- LuCs$_{3}$Sb$_{2}$O$_{6}$ in #164: r2SCAN meta-GGA principal component of the electric field gradient at the lutetium site 4.15 ×10²¹ V/m², Lu-site field-gradient asymmetry parameter 0.00, size of the Lu NMR quadrupolar coupling C$_{Q}$ 351 MHz, position of the highest-frequency peak in the lutetium NQR spectrum 75.1 MHz, principal component of the electric field gradient at the antimony site -28.8 ×10²¹ V/m², Sb-site field-gradient asymmetry parameter 0.00
- NbRhNiO$_{6}$ in #102: r²SCAN+U principal component of the electric field gradient at the niobium site 5.46 ×10²¹ V/m², Nb-site field-gradient asymmetry parameter 0.55, size of the Nb NMR quadrupolar coupling C$_{Q}$ 42.3 MHz, position of the highest-frequency peak in the niobium NQR spectrum 6.87 MHz